DFT-r2SCAN gives ZrAs2 (space group Pnma, orthorhombic) a λ_dip (reflectance) of 670 nm and a reflectance at the dip of 49 %.
r2SCAN+rVV10 with HSE06 band edges gives the SrO(100)/CaBr2(100) heterojunction a VBM of SrO relative to CaBr2 of 3.83 eV and a CBM of SrO relative to CaBr2 of 2.72 eV.